PET-OMat-S (machine-learned potential) predicts that Bi2GeTe4 [I-4m2] has a cell volume V of 479.1 Å³ and a number of formula units Z of 2.